Simulation summary

Q: What does r2SCAN+rVV10 give for orthorhombic Cd$_4$TeSe$_3$ (Pmm2)?
A: The unit cell volume is 238.7 Å³ and the number of atoms in the cell is 8.

Task: estimate the r2SCAN+rVV10 result for orthorhombic Cs$_2$CdSiO$_4$ (Pca2$_1$).
Answer: unit-cell volume 1170 Å³ and number of formula units Z 8

Task: estimate the r2SCAN+U result for orthorhombic Cd(VO)$_2$(PO$_4$)$_2$ (Fdd2).
Answer: cell volume (Z = 8) 1313 Å³ and volume per atom 10.94 Å³

Q: What does r2SCAN+U give for triclinic Mg$_3$Pd$_5$Ti$_3$O$_{19}$ (P-1)?
A: The cell volume is 666.6 Å³, the number of formula units Z is 2 and the volume per atom is 11.11 Å³.

Task: estimate the r²SCAN result for orthorhombic Hf$_2$IrPdSi$_2$ (Pmn2$_1$).
Answer: cell volume (12 atoms) 190.0 Å³ and volume per atom 15.83 Å³

Task: estimate the r²SCAN result for Ba2BiO6 (Fm-3m).
Answer: cell volume 588.7 Å³, number of formula units Z 4 and volume per atom 16.35 Å³

Q: What does PBE+D3(BJ) give for monoclinic InGaN$_2$ (Cm)?
A: The volume of the unit cell is 330.1 Å³ and the number of atoms in the cell is 24.

Task: estimate the r2SCAN+D3(BJ) result for trigonal HgB$_2$C$_8$N$_8$ (P-3m1).
Answer: unit cell volume (Z = 1) 312.0 Å³

Q: What does r2SCAN+U+rVV10 give for monoclinic Mg$_5$MnI$_{12}$ (C2/m)?
A: The volume of the conventional unit cell (36 atoms) is 1233 Å³.

Q: What does HSEsol give for rhombohedral BaPt$_3$ (R-3m)?
A: The cell volume (hexagonal axes) is 286.9 Å³ and the number of formula units Z is 3.

Q: What does r2SCAN+rVV10 give for ThCr2Si2-type TlCo$_2$Se$_2$ (I4/mmm)?
A: The unit cell volume is 203.3 Å³ and the number of formula units Z is 2.

Task: estimate the HSE12+SOC result for monoclinic NbNi$_3$Al$_4$ (Pm).
Answer: unit cell volume (Z = 1) 105.9 Å³ and volume per atom 13.23 Å³

Task: estimate the GGA-PBEsol result for monoclinic CuCr$_2$S$_4$ (copper thiochromite) (C2/m) (remark: not the ground state).
Answer: volume of the conventional unit cell (14 atoms) 201.3 Å³

Task: estimate the r2SCAN+rVV10 result for monoclinic Tl$_2$Mn$_3$Se$_4$ (Cm).
Answer: unit cell volume 453.4 Å³ and number of atoms in the cell 18

Task: estimate the r²SCAN result for Na4AgHgF8 (I4/mmm).
Answer: unit cell volume 388.9 Å³ and number of atoms in the cell 28

Q: What does MACE-MPA-0 (machine-learned potential) give for tetragonal SrLaInO$_4$ (I4mm)?
A: The unit-cell volume is 219.1 Å³ and the number of atoms in the cell is 14.

Q: What does r²SCAN give for hexagonal Sc$_3$IrGa$_3$Sn$_2$ (P-62m)?
A: The cell volume (9 atoms) is 176.0 Å³.

Task: estimate the GGA-PBE result for monoclinic Ni$_3$Al$_4$ (C2/m).
Answer: cell volume 202.8 Å³ and number of atoms in the cell 14

Q: What does GGA-PBEsol give for orthorhombic LaRhIn$_2$ (Cmcm)?
A: The conventional cell volume (16 atoms) is 359.5 Å³.

Task: estimate the GFN1-xTB (tight binding) result for SnGe (P63mc).
Answer: unit cell volume 113.1 Å³ and number of atoms in the cell 4

Q: What does HSE06 give for tetragonal LiBa$_4$Ga$_5$Se$_{12}$ (P-42$_1$c)?
A: The cell volume is 1238 Å³, the number of atoms in the cell is 44 and the volume per atom is 28.13 Å³.

Task: estimate the PET-MAD-S 1.6+D3(BJ) (machine-learned potential) result for orthorhombic Mg$_2$ZnS$_2$Se (Cmc2$_1$).
Answer: volume of the conventional unit cell 537.5 Å³ and number of atoms in the cell 24

Q: What does MACE-MPA-0 (machine-learned potential) give for hexagonal Pd$_4$SiGe (P-6m2)?
A: The unit cell volume is 89.22 Å³ and the number of formula units Z is 1.

Task: estimate the PBE+U result for Li2Ni3TeO8 (R-3m).
Answer: cell volume V (hexagonal axes) 448.6 Å³ and number of atoms in the cell 42

Task: estimate the SevenNet-0 (machine-learned potential) result for Co2AgS4 (Fd-3m).
Answer: unit cell volume (56 atoms) 937.1 Å³

Q: What does GGA-PBE give for cubic Cs$_2$Te (cesium telluride) (Fm-3m)?
A: The cell volume (12 atoms) is 732.9 Å³.

Task: estimate the r2SCAN+rVV10 result for monoclinic C$_5$H$_6$O$_6$U (P2$_1$/c).
Answer: unit cell volume (72 atoms) 751.7 Å³ and volume per atom 10.44 Å³

Task: estimate the rigid-ion Morse (force field) result for trigonal BaGe$_4$O$_9$ (barium tetragermanate) (P321).
Answer: volume of the conventional unit cell 588.4 Å³ and number of formula units Z 3

Task: estimate the PET-OMat-S (machine-learned potential) result for orthorhombic CrAsTe (Pca2$_1$).
Answer: volume of the unit cell 263.0 Å³, number of formula units Z 4 and volume per atom 21.92 Å³

Task: estimate the GGA-PBEsol result for luzonite AlGa3As4 (P-43m).
Answer: volume of the conventional unit cell 182.0 Å³, number of formula units Z 1 and volume per atom 22.75 Å³

Task: estimate the r²SCAN result for CuAlTeS (I212121).
Answer: unit cell volume 361.8 Å³ and number of formula units Z 4

Task: estimate the r2SCAN+rVV10 result for hexagonal LaI$_3$ (lanthanum iodide) (P6$_3$/m).
Answer: unit-cell volume 316.5 Å³ and number of formula units Z 2